Simulation summary

CsCl-type AlNi by vdW-DF-cx → volume of the conventional unit cell (2 atoms) 23.64 Å³, volume per atom 11.82 Å³
cubic HfIrNbTi (F-43m) by DFT (PBEsol) → unit cell volume (16 atoms) 263.4 Å³